DFT results

According to r2SCAN, CuSnBi (P6_3mc) (pressure: 1 GPa) (remark: without LO-TO splitting) has a highest Γ-point phonon frequency of 175 cm^-1. At the r2SCAN level, LaAg2InF8 (P2/m) (remark: has imaginary modes; without LO-TO splitting) shows a highest Γ-point phonon frequency of 434 cm^-1. According to r²SCAN+rVV10, La2CuInSe4 (Cmcm) (remark: has imaginary modes; without LO-TO splitting) has a highest Γ-point phonon frequency of 206 cm^-1. At the r2SCAN level, CuMnAsS4 (Imma) (remark: without LO-TO splitting) shows a highest Γ-point phonon frequency of 354 cm^-1.